DFT results

DFT (r2SCAN) gives AlAsBe₂Se₂ (space group No. 31) a net moment of 0.0 μB per atom. DFT (r2SCAN) gives MnNbO₆Sr₂ (space group No. 87) a net moment of 0.0 μB per atom. DFT (r2SCAN) gives face-centered cubic Th a net moment of 0.0 μB per atom. r2SCAN+rVV10 predicts that BiPbPt (space group No. 69) has a net moment of 0.0 μB per atom. DFT (r2SCAN) gives GaSiY (space group No. 119) a net moment of 0.0 μB per atom. DFT (r2SCAN) predicts that PReRuSi (space group No. 4) has a net moment of 0.0 μB per atom. DFT (r2SCAN) gives GdH₈Hf₃ (space group No. 221) (remark: the magnetic order is undecided) a net moment of 0.6 μB per atom. r2SCAN+rVV10 predicts that MnNSiU (space group No. 129) has a net moment of 1.0 μB per atom. r2SCAN+D4 gives xenotime-type O₄PSc a net moment of 0.0 μB per atom. DFT (r2SCAN) predicts that scheelite-type NaO₄Tc has a net moment of 0.0 μB per atom. DFT (r2SCAN) predicts that Al₃Mg (space group No. 221) has a net moment of 0.0 μB per atom. DFT-PBE gives AsEuNaS₄ (space group No. 40) a net moment of 0.0 μB per atom. DFT-PBE predicts that RuCuHg2 (space group P4/mmm) has a net moment of 0.3 μB per atom. hybrid DFT (HSE06) predicts that CuLiO (space group No. 67) has a net moment of 0.0 μB per atom. r2SCAN+rVV10 gives T-CuLa₂O₄ (space group No. 139) a net moment of 0.0 μB per atom. DFT-PBE predicts that PbGeTeS (space group Pc) has a net moment of 0.0 μB per atom.